Calculated properties

1. In2CrSbO8 [Cmmm]: r²SCAN+U band gap pressure coefficient 16.0 meV/GPa, computed hydrostatic deformation potential of the gap (dE_g/dlnV) -3.07 eV, computed direct-gap volume deformation potential a_V -3.77 eV, log-log slope of magnetic moment versus volume 1.63, incompressibility K 192 GPa
2. Pca21 PtGeSe(010) on P4mm PbTiO3(210): r²SCAN+rVV10 shortest nearest-neighbor distance across the interface 2.18 Å, interface dipole potential step ΔV 0.418 eV
3. Cd3(CO3)(SeO3)(OH)2 [Pnma]: r²SCAN+rVV10 Se 4p electron count per atom (filled states) 2.1, occupied Se 4p band centre relative to the VBM -4.74 eV, O 2p electron count per atom (filled states) 5.0, occupied O 2p band centre relative to the VBM -2.95 eV
4. cubic Au(111) on top of orthorhombic BiVO4(001): r²SCAN+rVV10 (remark: this method failed a lab check: work of separation) work of separation W_sep 0.585 J m⁻²
5. HfTaMoRu [P4mm]: DFT-HSE06 D(E) averaged from about 0.2 eV below to about 0.2 eV above E_F 0.623 states/eV per atom, mean magnitude of the group velocity on the Fermi surface 4.590 10⁵ m/s
6. delafossite AgAlO2 [R-3m]: DFT-PBEsol Hill shear modulus 63.93 GPa, Young's modulus E in the Hill approximation 170.6 GPa, C11 302.9 GPa, C12 86.46 GPa, C13 73.47 GPa
7. CaTi2S4 [C2/m]: DFT-r2SCAN Ca 3d PDOS at E_F (states/eV/Ca atom) 0.045, Ti 3d PDOS at E_F (states/eV/Ti atom) 0.66, S 3p PDOS at E_F (states/eV/S atom) 0.050
8. NbFeSn [F-43m], double counting: fixed, bands: pbesol, kelvin: 600: PBEsol+DMFT at 600 K with a fixed double counting, paramagnetic paramagnetic DMFT band gap 0.0 eV, mass enhancement m*/m from DFT+DMFT 2.27, Sommerfeld parameter γ per f.u. in dynamical mean-field theory (DMFT) 28.0 mJ/(mol K²), maximum persistent local magnetic moment along one axis in the paramagnetic state (DMFT) 0.98 μ_B, largest equal-time local moment along one axis in DMFT 1.91 μ_B
9. arsenic monosulfide (AsS) [P212121]: r²SCAN+rVV10 m_h* along b 1.1 m₀, hole effective mass along the c axis 2.2 m₀, hole effective mass along a 2.8 m₀
10. Eu2YbWO6 [C2/m]: r²SCAN+U cell volume per atom 13.7 A^3/atom
11. P3m1 CuScS2(11-20) on I-42d AgAlS2(103): r²SCAN+rVV10 work of separation W_sep 0.918 J m⁻², shortest nearest-neighbor distance across the interface 2.23 Å, interface dipole potential step ΔV -1.17 eV
12. CaMgAgAu [F-43m]: DFT-r2SCAN optical dielectric constant (real part, 633 nm) -17, absorptive part ε_2 of the complex permittivity for 633 nm light 5.5
13. HfRhPdSn [F-43m], on the lattice of HfRhNiSn: r²SCAN-L D(E) averaged from about 0.2 eV below to about 0.2 eV above E_F 0.550 states/eV per atom, mean magnitude of the group velocity on the Fermi surface 4.070 10⁵ m/s
14. La3PtZn3 [Imm2]: DFT-r2SCAN La 5d PDOS at E_F (states/eV/La atom) 1.33, La 4f PDOS at E_F (states/eV/La atom) 0.15, Pt 5d PDOS at E_F (states/eV/Pt atom) 0.17, Zn 3d PDOS at E_F (states/eV/Zn atom) 0.012
15. Ac2O2(SO4) [C2/c]: DFT-r2SCAN m_h* along b 1.6 m₀, hole effective mass along the c axis 2.3 m₀
16. ScPd2Zn [P4/mmm]: DFT-r2SCAN bulk elastic modulus 136 GPa